DFT results

Q: What does r²SCAN give for Ti5Ta2Co2Zn (space group P4/mbm)?
A: The field gradient Vzz (Ta) is 6.48 ×10²¹ V/m², the field gradient's asymmetry (Ta) is 0.21, the quadrupole coupling size (Ta) is 497 MHz, the highest NQR line (Ta) is 106 MHz, the field gradient Vzz (Co) is 9.04 ×10²¹ V/m² and the field gradient's asymmetry (Co) is 0.25.

Q: What does r2SCAN+U give for Mg$_6$NiMnO$_8$ (space group P4/mmm, no. 123)?
A: The bulk over shear modulus is 1.43, the longitudinal sound speed is 8.80 km/s, the transverse sound speed is 5.30 km/s, the mean sound speed is 5.86 km/s, the Debye temperature is 823 K and the minimum lattice thermal conductivity is 2.4 W/(m K).

Q: What does r²SCAN give for YbHg$_3$ (space group P6$_3$/mmc, no. 194)?
A: The highest mode slope is 4.7 cm-1/GPa, the highest mode Gruneisen parameter is 2.30, the least Gruneisen parameter of modes from 50 cm-1 is 2.2 and the bulk modulus is 51 GPa.

Q: What does r²SCAN give for Mn$_2$TaGa (space group P4/mmm, no. 123)?
A: The bulk modulus is 135 GPa.